## Nb2Fe2BiSb (space group Pm), 121Sb Mössbauer spectrum
r2SCAN results
average isomer shift relative to InSb: 3.21 mm/s

## CoV3Sb2(PO4)6 (space group P1), 121Sb Mössbauer spectrum
r2SCAN results
average isomer shift relative to InSb: -7.10 mm/s

## YNiSb2 (space group P4/nmm), 121Sb Mössbauer spectrum
r2SCAN results
average isomer shift relative to InSb: 0.19 mm/s

## Ba5Cd2Sb4O2 (space group C2/m), 121Sb Mössbauer spectrum
r2SCAN+rVV10 results
average isomer shift relative to InSb: 0.62 mm/s